Simulation summary

With DFT (PBE), we obtain for ScInAlN3 in P3m1 a unit cell volume (Z = 1) of 65.82 Å³.

With AM05, we obtain for beta1-Cu3Al a unit cell volume of 192.1 Å³, a number of formula units Z of 4 and a volume per atom of 12.01 Å³.

With r2SCAN meta-GGA, we obtain for monoclinic Sc2InGa3N6 in Pm a unit cell volume of 127.3 Å³ and a number of formula units Z of 1.

With r2SCAN+D3, we obtain for EuCd2P2 in P-3m1 a unit cell volume (5 atoms) of 113.3 Å³.

Calculations on SrCa3Au4P4 in C2/m with HSE06 hybrid DFT yield a unit cell volume (24 atoms) of 514.7 Å³.

Calculations on cubic LiMgN in F-43m with PET-OMat-S (machine-learned potential) yield a unit cell volume of 125.5 Å³ and a number of formula units Z of 4.

With r2SCAN meta-GGA, we obtain for tetragonal MnTlAs in P4/nmm a unit cell volume (6 atoms) of 147.2 Å³ and a volume per atom of 24.54 Å³.

With PET-MAD-S 1.6 (machine-learned potential), we obtain for orthorhombic CdHg4S2Se3 in Imm2 a unit cell volume of 562.2 Å³ and a number of formula units Z of 2.

With HSE06 hybrid DFT, we obtain for SrMgPd2Ga in I-4m2 a unit cell volume (10 atoms) of 212.4 Å³.

Calculations on FeCo4As4 in I4/m with r2SCAN meta-GGA yield a unit cell volume of 266.0 Å³, a number of formula units Z of 2 and a volume per atom of 14.78 Å³.

With r2SCAN meta-GGA, we obtain for orthorhombic Fe5Co3 in Cmmm a unit cell volume of 182.4 Å³, a number of formula units Z of 2 and a volume per atom of 11.40 Å³.

Calculations on cubic Cs2YInF6 in Fm-3m with r2SCAN meta-GGA yield a unit cell volume (Z = 4) of 880.0 Å³.

Calculations on tetragonal Sr2CuCrO3S in P4/nmm with r2SCAN meta-GGA yield a unit cell volume (Z = 2) of 233.4 Å³ and a volume per atom of 14.59 Å³.

With SevenNet-0 (machine-learned potential), we obtain for monoclinic Li4Co3OF8 in Cm a unit cell volume (Z = 2) of 319.3 Å³.

With AM05, we obtain for cubic CsNa2As in Fm-3m a unit cell volume of 462.0 Å³ and a number of formula units Z of 4.

With MACE-MPA-0 (machine-learned potential), we obtain for tetragonal Nb2Se5 in I4/mmm a unit cell volume (Z = 2) of 567.8 Å³ and a volume per atom of 40.56 Å³.

Calculations on orthorhombic Co6HfTi2Si6 in Fmmm with r2SCAN+rVV10 yield a unit cell volume of 759.4 Å³ and a number of formula units Z of 4.

With DFT (PBEsol), we obtain for InGaSc2O6 in R3 a unit cell volume (hexagonal axes) of 342.9 Å³, a number of formula units Z of 3 and a volume per atom of 11.43 Å³.

With DFT (PBE), we obtain for BaCaNb2O6 in P4/mmm a unit cell volume of 134.9 Å³ and a number of formula units Z of 1.

Calculations on rhombohedral NdPaO4 in R-3m with r2SCAN meta-GGA yield a unit cell volume (hexagonal axes) of 247.7 Å³, a number of formula units Z of 3 and a volume per atom of 13.76 Å³.

Calculations on RbKCaO2 in I4mm with MACE-MPA-0 (machine-learned potential) yield a unit cell volume (10 atoms) of 262.9 Å³.

With MACE-MPA-0 (machine-learned potential), we obtain for triclinic Ge2Se3S in P1 a unit cell volume of 553.2 Å³, a number of formula units Z of 3 and a volume per atom of 30.74 Å³.

Calculations on orthorhombic SrYAl2Ga2 in Imm2 with DFT-LDA yield a unit cell volume of 239.5 Å³ and a number of atoms in the cell of 12.

Calculations on trigonal CsKPtC2 in P3m1 with DFT (PBEsol) yield a unit cell volume of 130.7 Å³ and a number of formula units Z of 1.